- Sc2PdK3O6 (No. 12): r²SCAN volume of the conventional unit cell 325.9 Å³, number of atoms in the cell 24
- BiTeF (No. 186): PET-MAD-S 1.6+D3(BJ) (machine-learned potential) unit-cell volume (Z = 2) 162.4 Å³, volume per atom 27.07 Å³
- Hf4Te5S (No. 12): r²SCAN (remark: doubtful) conventional cell volume 520.1 Å³, number of formula units Z 2
- Rh6BSb2 (No. 12): r²SCAN volume of the unit cell 261.0 Å³, number of formula units Z 2, volume per atom 14.50 Å³
- lithium indium oxide (No. 92): GGA-PBEsol conventional cell volume 215.5 Å³, number of formula units Z 4, volume per atom 13.47 Å³
- niobium triselenide (No. 11): rVV10 volume of the conventional unit cell 545.5 Å³, number of formula units Z 6, volume per atom 22.73 Å³
- PtLaSiGe (No. 38): r2SCAN+SOC unit cell volume (Z = 4) 326.1 Å³, volume per atom 20.38 Å³
- AgZrHf (No. 107): PET-OMat-S (machine-learned potential) cell volume 126.8 Å³, number of formula units Z 2
- In2Al4P5As (P3m1): LDA unit cell volume (12 atoms) 264.2 Å³, volume per atom 22.01 Å³
- Co2V3Ta (No. 42): SOGGA11 cell volume (24 atoms) 336.9 Å³, volume per atom 14.04 Å³
- Ge4SSe2Te (No. 160): r²SCAN unit cell volume (hexagonal axes, 24 atoms) 580.1 Å³, volume per atom 24.17 Å³
- KOH·2H2O (No. 105): r2SCAN+rVV10 volume of the conventional unit cell (Z = 2) 153.2 Å³
- IrSi (Pm-3m): SevenNet-0 (machine-learned potential) cell volume V (2 atoms) 26.85 Å³, volume per atom 13.42 Å³
- Zn2SSe (P-4m2): PET-MAD-S 1.6 (machine-learned potential) unit cell volume 84.52 Å³, number of formula units Z 1
- rutile TiO2 (P42/mnm): BEEF-vdW unit-cell volume (6 atoms) 64.61 Å³
- Fr3Fe2Cl9 (P63/mmc): r2SCAN+U+rVV10 unit-cell volume (28 atoms) 827.1 Å³
- BeZr2GeTe (No. 187): r2SCAN+rVV10 conventional cell volume 93.40 Å³, number of formula units Z 1
- Mg2TeO5 (No. 63): r2SCAN+rVV10 cell volume 386.6 Å³, number of atoms in the cell 32
- Ag2KPSe4 (No. 121): GGA-PBEsol cell volume V (16 atoms) 403.6 Å³, volume per atom 25.22 Å³
- zinc-blende mercury selenide: PET-OMat-S (machine-learned potential) cell volume 246.6 Å³, number of formula units Z 4
- SnPbCa2TeSe3 (No. 47): r2SCAN+rVV10 unit cell volume 228.2 Å³, number of formula units Z 1, volume per atom 28.53 Å³
- ScYI4 (No. 10): r2SCAN+rVV10 unit-cell volume (Z = 1) 208.7 Å³, volume per atom 34.79 Å³
- ErBi2O4Br (P4/mmm): r2SCAN+rVV10 cell volume 135.4 Å³, number of formula units Z 1, volume per atom 16.93 Å³
- Ga2SSeTe (No. 6): PET-OMat-S+D3(BJ) (machine-learned potential) unit cell volume 243.6 Å³, number of formula units Z 2